{"formula": "marcasite-type RuP2(0 0 1)", "sg": "Pnnm, No. 58", "xc": "DFT (r2SCAN)", "surface energy [J/m²]": 1.8}
{"formula": "Co2FeSi", "sg": "Fm-3m", "case": "(111) surface, ending in half a plane of Fe over Co", "xc": "DFT (r2SCAN)", "surface energy [J/m²]": 2.9}